At the r2SCAN level, hexagonal Cs₂Ge₃O₉Sn in P6₃/m (evaluated at temperature T = 300 K) shows a frequency below which heat is carried in 100 nm grains (50%) of 50 cm-1 and a frequency below which heat is carried in 100 nm grains (90%) of 223 cm-1.

At the r2SCAN level, pyrite-type platinum diphosphide in Pa3̄ (evaluated at temperature T = 600 K) shows a frequency below which heat is carried in 100 nm grains (50%) of 109 cm-1 and a frequency below which heat is carried in 100 nm grains (90%) of 172 cm-1.

According to r2SCAN+rVV10, KGdS2 in R-3m (at 600 K) has a frequency below which heat is carried in 100 nm grains (50%) of 71 cm-1 and a frequency below which heat is carried in 100 nm grains (90%) of 130 cm-1.

According to r2SCAN, BaGd2PdO5 in P4/mbm (at 300 K) has a frequency below which heat is carried in 100 nm grains (50%) of 82 cm-1 and a frequency below which heat is carried in 100 nm grains (90%) of 330 cm-1.

According to r2SCAN, Tm2O2S in P-3m1 (at 300 K) has a frequency below which heat is carried in 100 nm grains (50%) of 93 cm-1 and a frequency below which heat is carried in 100 nm grains (90%) of 187 cm-1.

According to r2SCAN, monoclinic Ge₂Li₄N₆Sr₃ in C2/m (evaluated at temperature T = 300 K) has a frequency below which heat is carried in 100 nm grains (50%) of 80 cm-1 and a frequency below which heat is carried in 100 nm grains (90%) of 330 cm-1.

According to r2SCAN, cubic In₂O₇Pt₂ in Fd3̄m (evaluated at temperature T = 600 K) has a frequency below which heat is carried in 100 nm grains (50%) of 80 cm-1 and a frequency below which heat is carried in 100 nm grains (90%) of 203 cm-1.

At the r2SCAN level, rhombohedral InO₈Rh₃Sr₂ in R3m (evaluated at temperature T = 600 K) shows a frequency below which heat is carried in 100 nm grains (50%) of 141 cm-1 and a frequency below which heat is carried in 100 nm grains (90%) of 274 cm-1.

At the r2SCAN level, Mg14CdZnO16 in P4/mmm (at 300 K) shows a frequency below which heat is carried in 100 nm grains (50%) of 142 cm-1 and a frequency below which heat is carried in 100 nm grains (90%) of 354 cm-1.

At the r2SCAN level, orthorhombic Dy₃GaS₆ in Cmc2₁ (evaluated at temperature T = 300 K) shows a frequency below which heat is carried in 100 nm grains (50%) of 46 cm-1 and a frequency below which heat is carried in 100 nm grains (90%) of 116 cm-1.

At the r2SCAN level, BaLa2IrO6(O2) in P2/m (at 300 K) shows a frequency below which heat is carried in 100 nm grains (50%) of 75 cm-1 and a frequency below which heat is carried in 100 nm grains (90%) of 307 cm-1.

According to r2SCAN, cubic spinel CuIn₅S₈ (evaluated at temperature T = 600 K) has a frequency below which heat is carried in 100 nm grains (50%) of 42 cm-1 and a frequency below which heat is carried in 100 nm grains (90%) of 113 cm-1.

According to r2SCAN, monoclinic AgBiO₆Sr₂ in P2₁/c (evaluated at temperature T = 300 K) has a frequency below which heat is carried in 100 nm grains (50%) of 55 cm-1 and a frequency below which heat is carried in 100 nm grains (90%) of 157 cm-1.

At the r2SCAN level, wurtzite-stannite Cu₂GeMnSe₄ (evaluated at temperature T = 300 K) shows a frequency below which heat is carried in 100 nm grains (50%) of 39 cm-1 and a frequency below which heat is carried in 100 nm grains (90%) of 102 cm-1.

According to r2SCAN, trigonal CaO₃Sr₂ in P3̄m1 (evaluated at temperature T = 600 K) has a frequency below which heat is carried in 100 nm grains (50%) of 95 cm-1 and a frequency below which heat is carried in 100 nm grains (90%) of 260 cm-1.

At the r2SCAN level, half-Heusler PtSnTi in F4̄3m (evaluated at temperature T = 300 K) shows a frequency below which heat is carried in 100 nm grains (50%) of 73 cm-1 and a frequency below which heat is carried in 100 nm grains (90%) of 168 cm-1.

At the r2SCAN level, trigonal CuS₂Sc in P3m1 (evaluated at temperature T = 300 K) shows a frequency below which heat is carried in 100 nm grains (50%) of 65 cm-1 and a frequency below which heat is carried in 100 nm grains (90%) of 196 cm-1.

At the r2SCAN level, Na5Eu4Si4O16F in I-4 (at 300 K) shows a frequency below which heat is carried in 100 nm grains (90%) of 289 cm-1.

At the r2SCAN level, CsTe2O6 in R-3m (at 600 K) shows a frequency below which heat is carried in 100 nm grains (50%) of 81 cm-1 and a frequency below which heat is carried in 100 nm grains (90%) of 444 cm-1.

According to r2SCAN+rVV10, tetragonal barium tritelluride in P4̄2₁m (evaluated at temperature T = 300 K) has a frequency below which heat is carried in 100 nm grains (50%) of 38 cm-1 and a frequency below which heat is carried in 100 nm grains (90%) of 81 cm-1.

According to r2SCAN, hexagonal OZr₃ in P6₃22 (evaluated at temperature T = 600 K) has a frequency below which heat is carried in 100 nm grains (50%) of 98 cm-1 and a frequency below which heat is carried in 100 nm grains (90%) of 162 cm-1.

According to r2SCAN, orthorhombic barium aluminate in Ama2 (evaluated at temperature T = 300 K) has a frequency below which heat is carried in 100 nm grains (50%) of 231 cm-1 and a frequency below which heat is carried in 100 nm grains (90%) of 559 cm-1.

According to r2SCAN, rhombohedral B₆BrK₃O₁₀ in R3m (evaluated at temperature T = 300 K) has a frequency below which heat is carried in 100 nm grains (50%) of 78 cm-1 and a frequency below which heat is carried in 100 nm grains (90%) of 504 cm-1.

According to r2SCAN, Hf3SnO8 in P2 (at 300 K) has a frequency below which heat is carried in 100 nm grains (50%) of 87 cm-1 and a frequency below which heat is carried in 100 nm grains (90%) of 291 cm-1.